Q: What does r2SCAN give for Co3NiSi8 (space group Pm-3m, no. 221)?
A: The imaginary dielectric function ε2 (interband only) at 3 eV is 13 and the imaginary dielectric function ε2 (interband only) at 5 eV is 10.